Simulation summary

Crystal	Space group	Method	3d-projected electron count per Sc site in the occupied bands	Centre of gravity of the occupied Sc 3d states with respect to the Fermi energy [eV]	5s-projected electron count per In site in the occupied bands	Centre of gravity of the occupied In 5s states with respect to the Fermi energy [eV]	5p-projected electron count per In site in the occupied bands	Centre of gravity of the occupied In 5p states with respect to the Fermi energy [eV]
ScInSn intermetallic	Cmcm, no. 63	DFT-r2SCAN	1.9	-1.59	1.2	-5.35	2.1	-3.24